We ran r²SCAN with HSE06 band edges on Mo2C on Ge(110) (remark: this method failed its lab check) and found that its n-SBH is 0.46 eV and its p-SBH is 0.19 eV.
We ran r²SCAN+D4 on BaSiP₂O₈ (C2/m, No. 12) and found that its V/N is 12.4 Å³ per atom.
We ran r²SCAN+rVV10 on Ga₂SbTe₃ (Immm, No. 71) and found that its net magnetization is 0.00 μ_B/atom.
When a chemically disordered alloy of SrSn₀.₆₂₅Hf₀.₃₇₅O₃ (I4/mcm, No. 140) is calculated with HSE06 (remark: The cell didn't keep the structure that is given, since the atoms of one kind of site moved 0.32 Å together, so its values are those of a distorted form), the calculated band gap including spin-orbit coupling is 4.60 eV and the calculated minimum direct band gap is 4.78 eV.